Simulation summary

With r²SCAN, we obtain for shandite-type Ni$_{3}$Sn$_{2}$S$_{2}$ an E$_{f}$ of -0.40 eV/atom.
With r²SCAN, we obtain for orthorhombic Cu2 S3 Si1 in Imm2 an E$_{f}$ of -0.54 eV/atom.
With r²SCAN, we obtain for rhombohedral Ca3 Hg4 Po1 in R3m an E$_{f}$ of -0.76 eV/atom.
Calculations on Li2CoGe in F-43m with r²SCAN yield an E$_{f}$ of -0.17 eV/atom.
With r²SCAN, we obtain for tetragonal Ga1 La1 O1 Si1 in P4/nmm an E$_{f}$ of -1.72 eV/atom.
With PET-OMAD-S (machine-learned potential), we obtain for monoclinic magnesium bismuth antimonide (Mg$_{6}$BiSb$_{3}$) in Cm an E$_{f}$ of -0.35 eV/atom.
Calculations on Ra2MgCl6 in Fm-3m with HSE06 yield an E$_{f}$ of -2.43 eV/atom.
Calculations on TlCuThSe3 in Cmcm with r²SCAN yield an E$_{f}$ of -1.24 eV/atom.